A-type Tb2O3 | DFT (r2SCAN) | DOS effective mass m_d* of the conduction band: 1.3 m0 | CB effective density of states at 300 K: 3.5e+19 per cm³ | energy separation between the two lowest conduction bands: 1.62 eV | hole mass: 1.2 m0 | m_dh*: 1.3 m0 | effective density of states for holes at T = 300 K: 3.6e+19 per cm³
orthorhombic Ti4Co3Cu (Pmmm) | DFT (r2SCAN) | colour parameter L*: 74 | CIELAB a* (+ red, − green): 1 | CIE b*: -6 | C*: 6
SrSi7P10 (P1), P vacancy, site 1a at 0.55 0.16 0.91 | r2SCAN with HSE06 band edges | no-phonon line energy for hole trapping by the defect in charge state 0: 0.84 eV | relaxation energy E_rel (hole capture, initial charge 0): 0.26 eV | average phonon energy for hole capture in charge state 0: 34 meV | lower limit of the Huang-Rhys parameter for hole capture at q = 0: 7.6 | classical energy barrier for hole capture by multiphonon emission at charge 0: 0.33 eV | peak photon energy emitted if hole capture by the 0 charge state is radiative: 0.58 eV
tetragonal Hf2IrN2 (I4/mmm) | DFT (r2SCAN) | convex hull distance ΔE_hull: 47 meV atom⁻¹ | crystal binding energy relative to isolated atoms: 7.45 eV per atom | ρ_calc: 15.55 g/cc | ΔH_f (incl. SOC): -1.559 eV per atom
tetragonal YSi2(001)/tetragonal LaCuOSe(101) Schottky contact, lattice match 3 | r2SCAN+rVV10 with HSE06 band edges (remark: this method failed a lab check: a barrier's change between two metals on one substrate) | electron injection barrier: 1.63 eV | hole injection barrier: 0.995 eV
rhombohedral Cs3Tl3CdBr8 (R-3m) | hybrid DFT (HSE06) | computed E_g: 4.0 eV
melilite-type Gd2Be2GeO7, at 300 K | DFT (r2SCAN) | lattice thermal conductivity (k_L): 6.0 W/(m·K) | lattice thermal conductivity without isotope scattering: 6.1 W/(m·K) | lattice thermal conductivity κ_L for 100 nm grains: 3.3 W/(m·K) | lattice component of thermal diffusivity: 2.4 mm²/s | constant-volume heat capacity: 2.56 MJ/(m³ K) | heat-capacity-weighted anharmonic linewidth-to-frequency ratio in percent: 1.9
orthorhombic YSc2Ga (Cmcm) | DFT (r2SCAN) | average net Bader charge per Y atom: 1.03 e | average net Bader charge per Sc atom: 0.73 e | average net Bader charge per Ga atom: -2.49 e
ZrAgZn17 (R3m) | DFT (r2SCAN) | interband ε_2 at 3 eV: 22 | interband ε_2 at 5 eV: 4.6
HfZr2PbO8 (I-42m), at 5 GPa | DFT-PBEsol | ε_s: 50
hexagonal Nb4C2SbP (P-6m2) | DFT (r2SCAN) | average net Bader charge per Nb atom: 1.45 e | average net Bader charge per C atom: -1.87 e | average net Bader charge per Sb atom: -0.79 e | average net Bader charge per P atom: -1.28 e
trigonal Mo2TeSe2S (P3m1), n-type conduction | r2SCAN with spin–orbit coupling (remark: The undoped crystal's own electrons and holes change the coefficient by 10 μV/K or more up to 10²⁰ per cm³ at 300 K, up to 10²⁰ at 600 K and up to 10²⁰ at 900 K, and the second set's often at heavier doping and lower temperature too. Those values, of which some even have their sign reversed, hang on the overlap, and on giving electrons and holes the same relaxation time. r2SCAN can close a real gap. HSE06 gives these bands no gap) | Seebeck coefficient at 900 K and a carrier concentration of 1e+18 cm⁻³: 2 μV/K | Seebeck coefficient at 900 K and a carrier concentration of 1e+19 cm⁻³: 0 μV/K | Seebeck coefficient at 900 K and a carrier concentration of 1e+20 cm⁻³: -20 μV/K
tetragonal NdMn2SnSi (I4mm) | DFT (r2SCAN) | ρ_calc: 6.51 g/cc | formation energy ΔE_cp relative to the most competing phases: 81 meV atom⁻¹ | density of states at the Fermi level: 0.50 per eV per atom
orthorhombic Rh2SnSb (Pmn21), 121Sb Mössbauer parameters | DFT (r2SCAN) | isomeric shift of Sb referred to InSb: 1.34 mm/s | antimony nuclear quadrupole coupling e²Qq: 4.30 mm/s | main component V_zz of the EFG tensor at Sb: -9.80 ×10²¹ V/m² | antimony electric field gradient (EFG) asymmetry parameter: 0.85
tetragonal SrNiBN (P4/nmm) | DFT (r2SCAN) | main component V_zz of the EFG tensor at N: -1.85 ×10²¹ V/m² | nitrogen electric field gradient (EFG) asymmetry parameter: 0.00 | absolute value of the nuclear quadrupole coupling constant of nitrogen: 0.913 MHz | highest ν_NQR(N): 0.685 MHz
trigonal PbInVCl6 (P312) | r2SCAN+U+rVV10 | saturation magnetisation μ_0M_s: 0.088 T